Simulation summary

Task: estimate the vdW-DF2 result for monoclinic Al$_4$Ir$_6$Rh$_3$Ag$_3$ in Cm.
Answer: density of states within about 0.4 eV of the Fermi level 0.850 states/eV per atom

Q: What does WC give for a neutral missing Ge atom (V$_\text{Ge}$) (next to 3 Ge and 1 Sn) in monoclinic ordered Sn$_{0.4}$Ge$_{0.6}$ in Cm (supercell of 30 atoms) (remark: doubtful: a label or description may not fit the structure that was computed)?
A: The density of states within about 0.4 eV of the Fermi level is 0.243 states/eV per atom.

Task: estimate the r2SCAN result for tetragonal AlHgSc$_2$ in P4/mmm.
Answer: density of states within about 0.4 eV of the Fermi level 0.667 states/eV per atom and highest zone-centre vibration of the computed cell 293.1 cm⁻¹

Q: What does vdW-DF-C09 give for monoclinic Ti$_6$CdLi$_2$C$_3$ in Cm?
A: The density of states within about 0.4 eV of the Fermi level is 0.696 states/eV per atom, the spin polarisation near the Fermi level is -2.54 % and the largest spin moment on one atom is 0.118 μB.

Q: What does r2SCAN+D3(BJ) give for monoclinic Zr$_2$PS$_2$ in C2/m?
A: The density of states within about 0.4 eV of the Fermi level is 0.324 states/eV per atom.

Task: estimate the PBEsol result for P_Se (next to 1 Ge, 3 Li and 2 Zr) in Li2GeZrSe4 in P2/m (1 in 16).
Answer: density of states within about 0.4 eV of the Fermi level 0.166 states/eV per atom

Q: What does HSE06 give for a neutral Fe-on-Rh antisite in Fe4Rh4Ni5 in P-1 (26-atom cell)?
A: The density of states within about 0.4 eV of the Fermi level is 0.312 states/eV per atom, the spin polarisation near the Fermi level is -33.80 %, the net spin moment of the cell is 43.93 μB and the largest spin moment on one atom is 3.538 μB.

Task: estimate the r2SCAN+SOC result for cubic Ru$_3$V in Pm$\bar{3}$m.
Answer: density of states within about 0.4 eV of the Fermi level 1.099 states/eV per atom

Task: estimate the HSE06 result for a neutral Sr vacancy in SrIrZnGa in R3m (32-atom cell).
Answer: density of states within about 0.4 eV of the Fermi level 0.394 states/eV per atom

Q: What does PBEsol give for a neutral Sn-on-Pd antisite (Sn$_\text{Pd}$) in tetragonal SnCuPd$_2$ in P4/mmm (supercell of 32 atoms)?
A: The density of states within about 0.4 eV of the Fermi level is 0.432 states/eV per atom.

Task: estimate the optB86b-vdW result for tetragonal In$_2$Cd$_3$MgCa$_6$ in I4mm (using the Ca$_6$MgCd$_3$Al$_2$ cell parameters).
Answer: density of states within about 0.4 eV of the Fermi level 0.600 states/eV per atom

Task: estimate the r2SCAN result for hexagonal ZrHf$_5$O$_6$ in P$\bar{6}$.
Answer: density of states within about 0.4 eV of the Fermi level 0.042 states/eV per atom and energy of mixing from ZrO and HfO in the P-62m structure -3.761 meV/atom

Task: estimate the r2SCAN result for orthorhombic CuPSe in Pnma.
Answer: density of states within about 0.4 eV of the Fermi level 0.188 states/eV per atom

Q: What does SCAN give for a neutral La-on-Rh antisite (La$_\text{Rh}$) in tetragonal RhLa$_4$ in I4$_1$/amd (supercell of 30 atoms)?
A: The density of states within about 0.4 eV of the Fermi level is 1.142 states/eV per atom.

Task: estimate the r2SCAN+SOC result for a neutral Se interstitial (Se$_\text{i}$) in rhombohedral Y$_3$MgBa$_3$Se$_8$ in R$\bar{3}$m (supercell of 30 atoms).
Answer: density of states within about 0.4 eV of the Fermi level 0.251 states/eV per atom

Q: What does AM05 give for Se on the Br site (Se$_\text{Br}$) in cubic MoCs$_2$Br$_6$ in Fm$\bar{3}$m (site fraction 1/24)?
A: The density of states within about 0.4 eV of the Fermi level is 0.376 states/eV per atom, the spin polarisation near the Fermi level is 97.61 %, the net spin moment of the cell is 7.001 μB and the largest spin moment on one atom is 1.745 μB.